Calculated properties

r2SCAN gives Ni3 Pt2 Rh1 (P4/mmm, #123) a bulk modulus of 234 GPa.

r2SCAN gives NdY3S6 (P21/m) a bulk modulus of 76 GPa.

r2SCAN gives NaYTiO4 (Pbcm) a bulk modulus of 118 GPa.

r²SCAN+rVV10 predicts that F1 Ga1 O1 (Pmmn, #59) has a bulk modulus of 81 GPa.